Calculated properties

formula	functional	remark	hole barrier [eV]
4H-SiC with a Hf0.5Si0.5O1.45N0.36 overlayer	r2SCAN with hybrid band edges	a learned potential made the glass	1.304
NbB2 (10-11)/PbSe (110) interface	r2SCAN+rVV10 with HSE06 band edges	this method failed a lab check: a barrier's change between two metals on one substrate	0.568
Al2O3/NbZr interface	r2SCAN with HSE06 band edges	a learned potential made the glass; doubtful	4.582
HfO2/Co3Si interface	r2SCAN with HSE06 band edges	a learned potential made the glass; doubtful	3.519